DFT results

We ran r²SCAN on Ag7Pb3 in C2/m (under 2.5 GPa) and found that its first-shell Ag bond distance (max.) is 3.234 Å and its volumetric strain is -3.208 %.
We ran r²SCAN on AgAuCs2S4Ti in C222 and found that its first-shell Ag bond distance (max.) is 2.565 Å.